Calculated properties

According to DFT (PBEsol), cubic indium metal (Pm-3m, No. 221) has a unit cell volume (1 atom) of 27.16 Å³ and a volume per atom of 27.16 Å³.
According to MACE-MPA-0+D3(BJ) (machine-learned potential), monoclinic BeHgZnTe3 (Cm, No. 8) has a unit cell volume (Z = 2) of 337.6 Å³.